DFT results

K2Mn(PO4)2 (space group P-3) by r²SCAN + spin-orbit coupling => magnetic anisotropy constant 0.045 MJ/m³, magnetic anisotropy energy 0.051 meV per magnetic atom, spin magnetisation 0.19 T